DFT results

Task: estimate the PET-OMat-S (machine-learned potential) result for TiNiGe (P-62m) (under an applied pressure of 20 GPa).
Answer: average volume per atom 12.6 A^3/atom

Q: What does r²SCAN+rVV10 give for NaAgZrTe3 (P21/m)?
A: The principal EFG component Vzz at the Zr site is -3.56 ×10²¹ V/m², the EFG asymmetry (Zr) is 0.40, the Zr quadrupolar coupling magnitude is 15.1 MHz and the highest-frequency Zr NQR line is 4.41 MHz.

Task: estimate the SevenNet-l3i5 (machine-learned potential) result for Al3As2Se (P-3m1).
Answer: average volume per atom 18.8 A^3/atom

Q: What does r2SCAN give for TbPdSb (P63/mmc)?
A: The shear modulus G is 32.3 GPa, the Young's modulus of elasticity is 87.1 GPa, the Poisson's ratio is 0.35, the crystallographic density Dx is 9.37 g/cm^3, the modulus of hydrostatic compression is 88.2 GPa and the AU is 0.49.

Q: What does r2SCAN give for Y2RhAl4Ge2 (I4/mmm)?
A: The elastic stiffness constant C11 is 197 GPa, the elastic stiffness constant C12 is 43.2 GPa, the elastic stiffness constant C13 is 48.5 GPa, the elastic stiffness constant C33 is 208 GPa, the elastic stiffness constant C44 is 59.4 GPa and the elastic stiffness constant C66 is 56.3 GPa.

Q: What does r2SCAN give for Ni2InAl (P63/mmc)?
A: The L* value is 72, the a* value is -1, the b* is -2 and the chroma C* is 2.

Task: estimate the r²SCAN shifted to the HSE06 gap result for NaMgP (P4/nmm).
Answer: theoretical absorption onset energy minus bandgap 0.02 eV, direct absorption onset at α = 10 μm⁻¹ 3.44 eV, direct-transition absorption coefficient α(589 nm) 0.00 per μm and ideal PCE at 0.5 μm absorber thickness (direct transitions only) 10.4 %

Q: What does r²SCAN+rVV10 give for H2S (I41/acd)?
A: The average volume of hydrogen atoms by Bader partitioning is 7.4 Å3 and the average volume of sulfur atoms by Bader partitioning is 32.2 Å3.

Q: What does r2SCAN give for YbFe4Al8 (I4/mmm)?
A: The logarithmic volume derivative of the magnetic moment is 1.48 and the modulus of hydrostatic compression is 110 GPa.

Q: What does r2SCAN give for interstitial Co (Co(i)) in glassy Zr33.33O66.67 (at.%) (averaged over sites) (remark: the same calculation in HSE06 failed its lab check; a learned potential made the glass)?
A: The (4+/3+) level relative to the valence band maximum is 0.35 eV, the (3+/2+) level relative to the valence band maximum is 0.94 eV, the (2+/+) level relative to the valence band maximum is 2.35 eV and the (+/0) level relative to the valence band maximum is 3.30 eV.

Task: estimate the r2SCAN result for Ba2ZrF8 (Pnma).
Answer: clamped-ion dielectric permittivity ε(∞) 2.52, lattice contribution to the static dielectric constant 7.82, refractive index (RI) 1.59, birefringence magnitude 0.027, below-gap reflectance 0.051 and electronic contribution to the polarizability 13.0 Å³ per formula unit

Q: What does r²SCAN+U give for Ni3(PO4)2 (P-1)?
A: The energy separation to the next valence band of the same spin is 0.05 eV.

Task: estimate the r2SCAN result for Rh12IrPt3 (P4/mmm).
Answer: plasma frequency 7.32 eV, rms band velocity at the Fermi level 4.68 ×10⁵ m/s, resistivity–mean free path product (ρλ) 4.63 ×10⁻¹⁶ Ω m², minimum plasma energy ħω_p 6.73 eV, maximum plasma frequency 7.60 eV and ρ × λ (best axis) 4.32 ×10⁻¹⁶ Ω m²

Q: What does DD-RSH-CAM give for Si2ON2 (Cmc21)?
A: The theoretical electronic band gap is 8.31 eV.

Task: estimate the r2SCAN result for TiNiB4 (P6/mmm).
Answer: principal EFG component Vzz at the Ti site 3.04 ×10²¹ V/m², EFG asymmetry (Ti) 0.00, Ti quadrupolar coupling magnitude 18.1 MHz, highest-frequency Ti NQR line 3.89 MHz, principal EFG component Vzz at the Ni site 4.21 ×10²¹ V/m² and EFG asymmetry (Ni) 0.00

Task: estimate the r2SCAN result for In2BrCl (Pmmm) (3 + 3 superlattice) (remark: doubtful).
Answer: electron effective mass 0.28 m_0

Task: estimate the r²SCAN+rVV10 with HSE06 band edges result for Cr on Sn's site in Ag2CdSnS4 (Pc).
Answer: (+/0) level relative to the valence band maximum 0.30 eV, (+/0) level's depth below the conduction band minimum 1.29 eV, (0/-) level relative to the valence band maximum 1.48 eV and (0/-) level's depth below the conduction band minimum 0.10 eV

Task: estimate the r2SCAN result for Ca3Lu4O9 (R3).
Answer: cell length a 5.705 angstrom and unit-cell parameter c 24.49 angstrom

Q: What does r²SCAN+U shifted to the HSE06 gap give for FeClF (P42/mmc)?
A: The direct absorption onset at α = 1 μm⁻¹ is 4.39 eV, the theoretical absorption onset energy minus bandgap is 0.05 eV, the direct absorption onset at α = 10 μm⁻¹ is 4.97 eV, the direct-transition absorption coefficient α(589 nm) is 0.00 per μm and the ideal PCE at 0.5 μm absorber thickness (direct transitions only) is 0.0 %.

Task: estimate the r2SCAN result for SrGa2Si2 (P-3m1).
Answer: average volume per atom 22.4 A^3/atom

Task: estimate the r²SCAN+rVV10 result for TiV2S4Se2 (P-3m1).
Answer: density of electronic states g(E) within roughly 0.2 eV on either side of the Fermi level 0.360 states/eV per atom, spin polarization P close to the Fermi level 70.55 % and largest local spin magnetic moment μ_spin 1.193 Bohr magnetons

Task: estimate the PET-MAD, on structures that it relaxed and DFT didn't result for the (01-12) surface of Mn3WO6 (R-3) (remark: on (01−12), O next to Mn, H to O).
Answer: E_ads(dissociated H2O, adjacent fragments, MLIP//MLIP) -1.62 eV

Q: What does r²SCAN with spin–orbit coupling give for electrons in the conduction band of LuGaO3 (P63/mmc)?
A: The Seebeck coefficient α for a doping density of 1e+18/cm³ at 900 K is -501 μV/K, the Seebeck coefficient α for a doping density of 1e+19/cm³ at 900 K is -306 μV/K and the Seebeck coefficient α for a doping density of 1e+20/cm³ at 900 K is -134 μV/K.

Q: What does r2SCAN give for HfTaO3N (P21)?
A: The elastic stiffness constant C44 is 96.3 GPa, the elastic stiffness constant C55 is 105 GPa, the elastic stiffness constant C66 is 144 GPa, the elastic stiffness constant C15 is 44.9 GPa, the elastic stiffness constant C25 is -3.2 GPa and the elastic stiffness constant C35 is -15.0 GPa.